DFT results

DFT-r2SCAN run on EuCuSe2O6 (C2/c, no. 15) finished: computed whole band gap of the insulating spin = 3.25 eV
DFT-r2SCAN run on silver manganese aluminum sulfide (Ag2MnAlS4) (I-4, no. 82) finished: computed whole band gap of the insulating spin = 2.54 eV
r²SCAN+U run on sodium nickel platinum oxide (Na3Ni2PtO6) (C2/m, no. 12) finished: computed whole band gap of the insulating spin = 3.06 eV
r²SCAN+U run on PbCr3B4O12 (R32, no. 155) finished: computed whole band gap of the insulating spin = 4.01 eV
DFT-r2SCAN run on copper indium fluoride (Cu2InF8) (I422, no. 97) finished: computed whole band gap of the insulating spin = 1.74 eV